Calculated properties

Calculations on K2FeCr2O8·2H2O [P-1] with r2SCAN+U yield a conventional cell volume (Z = 1) of 234.7 Å³.

Calculations on KAgO2 [Pmmm] with DFT-PBEsol yield a volume of the unit cell of 62.03 Å³ and a number of atoms in the cell of 4.

With DFT-PBEsol, we obtain for MgLaNi2Ga2 [P-3m1] a unit cell volume of 105.4 Å³ and a number of atoms in the cell of 6.

With SevenNet-l3i5 (machine-learned potential), we obtain for PtAuCu2Zn4 [Pmmm] a cell volume V (Z = 1) of 114.8 Å³.

With DFT-PBEsol, we obtain for ScAuTe2 [R-3m] a volume of the unit cell (hexagonal axes, Z = 3) of 303.2 Å³.

With HSE03, we obtain for MgBeSi2As2P2 [C2] a conventional cell volume (Z = 2) of 317.3 Å³.

With MACE-MPA-0 (machine-learned potential), we obtain for CoFePtNi9 [P4mm] a cell volume V of 137.7 Å³, a number of formula units Z of 1 and a volume per atom of 11.47 Å³.

Calculations on cubic CsO4Cl [F-43m] with PET-OMat-S (machine-learned potential) yield a unit cell volume (Z = 4) of 529.9 Å³ and a volume per atom of 22.08 Å³.

Calculations on Y2RhGa6 [P-3m1] with DFT (r2SCAN) yield a cell volume V (9 atoms) of 164.1 Å³.

Calculations on ordered Ta0.5Nb0.5Mo3 [Amm2] with DFT (r2SCAN) yield a volume of the unit cell (16 atoms) of 258.2 Å³.

Calculations on CeMnSi [P4/nmm] with SOGGA11 yield a unit-cell volume (6 atoms) of 113.4 Å³ and a volume per atom of 18.90 Å³.

With DFT-PBEsol, we obtain for Fe2S3 (ferric sulfide) [C2/m] a cell volume of 290.2 Å³, a number of atoms in the cell of 20 and a volume per atom of 14.51 Å³.